Calculated properties

With r2SCAN, we obtain for SrTbCuSe3 in Cmcm a mean electron mass of 0.61 electron masses. With TASK, we obtain for MgTeO4 in I-4 a mean electron mass of 1.04 electron masses. With r2SCAN, we obtain for In3Al2P4Sb in R3m a mean electron mass of 0.11 electron masses. Calculations on CrPaO4 in Pbcn with r²SCAN+U yield a mean electron mass of 39.00 electron masses. Calculations on NaSF5 in Pnma with r2SCAN yield a mean electron mass of 7.00 electron masses. Calculations on K2TeSe2 in Cmc2_1 with r²SCAN+rVV10 yield a mean electron mass of 0.46 electron masses. With HISS, we obtain for InBr in Fm-3m a mean electron mass of 0.28 electron masses. With r²SCAN+rVV10, we obtain for C32H30Fe2N4O2 in P-1 a mean electron mass of 14.00 electron masses.